Simulation summary

| Compound | Space group | Functional | Result |
|---|---|---|---|
| Zn₄Ba₃ | Cmcm | r2SCAN | states at the Fermi level per eV per atom of its element (Ba 5d) 1.02; states at the Fermi level per eV per atom of its element (Zn 3d) 0.006 |
| Sc7Au2S2 | Imm2 | r2SCAN | states at the Fermi level per eV per atom of its element (Sc 3d) 0.77; states at the Fermi level per eV per atom of its element (Au 5d) 0.070; states at the Fermi level per eV per atom of its element (S 3p) 0.032 |
| ZnMg₂ | I4/mcm | r2SCAN | states at the Fermi level per eV per atom of its element (Zn 3d) 0.006 |
| AlVHf | Cmcm | r2SCAN | states at the Fermi level per eV per atom of its element (Hf 5d) 0.54; states at the Fermi level per eV per atom of its element (V 3d) 0.89; states at the Fermi level per eV per atom of its element (Al 3p) 0.12 |
| Pd₂IrPa | P4/mmm | r2SCAN | states at the Fermi level per eV per atom of its element (Pa 6d) 0.034; states at the Fermi level per eV per atom of its element (Pa 5f) 0.69; states at the Fermi level per eV per atom of its element (Ir 5d) 0.020; states at the Fermi level per eV per atom of its element (Pd 4d) 0.013 |
| Sc4HfGa5 | P4/mmm | r2SCAN | states at the Fermi level per eV per atom of its element (Sc 3d) 0.84; states at the Fermi level per eV per atom of its element (Hf 5d) 0.86; states at the Fermi level per eV per atom of its element (Ga 4s) 0.032; states at the Fermi level per eV per atom of its element (Ga 4p) 0.23 |
| NiRh2Ir3 | C2/c | r2SCAN | states at the Fermi level per eV per atom of its element (Ni 3d) 1.27; states at the Fermi level per eV per atom of its element (Rh 4d) 1.17; states at the Fermi level per eV per atom of its element (Ir 5d) 0.99 |
| V₃MnS₆ | P6₃22 | r2SCAN | states at the Fermi level per eV per atom of its element (Mn 3d) 0.13; states at the Fermi level per eV per atom of its element (V 3d) 0.93; states at the Fermi level per eV per atom of its element (S 3p) 0.083 |
| Pt12Zn3Ga | P4/mmm | r2SCAN | states at the Fermi level per eV per atom of its element (Pt 5d) 0.85; states at the Fermi level per eV per atom of its element (Zn 3d) 0.019; states at the Fermi level per eV per atom of its element (Ga 4s) 0.16; states at the Fermi level per eV per atom of its element (Ga 4p) 0.11 |
| AlAu₃Ca₂ | Cm | r2SCAN | states at the Fermi level per eV per atom of its element (Ca 3d) 0.38; states at the Fermi level per eV per atom of its element (Au 5d) 0.076; states at the Fermi level per eV per atom of its element (Al 3p) 0.98 |
| Ga₆La₂Ca | P6/mmm | r2SCAN | states at the Fermi level per eV per atom of its element (Ca 3d) 0.40; states at the Fermi level per eV per atom of its element (La 5d) 0.89; states at the Fermi level per eV per atom of its element (La 4f) 0.064; states at the Fermi level per eV per atom of its element (Ga 4s) 0.017; states at the Fermi level per eV per atom of its element (Ga 4p) 0.27 |
| Ti5AlSn2 | I4/mcm | r2SCAN | states at the Fermi level per eV per atom of its element (Ti 3d) 1.17; states at the Fermi level per eV per atom of its element (Al 3p) 0.20; states at the Fermi level per eV per atom of its element (Sn 5s) 0.016; states at the Fermi level per eV per atom of its element (Sn 5p) 0.15 |
| In₆Mn₆Y | Imm2 | r2SCAN | states at the Fermi level per eV per atom of its element (Y 4d) 0.62; states at the Fermi level per eV per atom of its element (Mn 3d) 0.76; states at the Fermi level per eV per atom of its element (In 5s) 0.052; states at the Fermi level per eV per atom of its element (In 5p) 0.27 |
| Al₄PtSc | Cmcm | r2SCAN | states at the Fermi level per eV per atom of its element (Sc 3d) 0.63; states at the Fermi level per eV per atom of its element (Pt 5d) 0.11; states at the Fermi level per eV per atom of its element (Al 3p) 0.18 |
| Rh₂FeTi₃ | Cmmm | r2SCAN | states at the Fermi level per eV per atom of its element (Ti 3d) 0.83; states at the Fermi level per eV per atom of its element (Fe 3d) 0.47; states at the Fermi level per eV per atom of its element (Rh 4d) 0.42 |
| ZnNaRb₂F₆ | Fm-3m | r2SCAN | states at the Fermi level per eV per atom of its element (Zn 3d) 1.56; states at the Fermi level per eV per atom of its element (F 2p) 0.78 |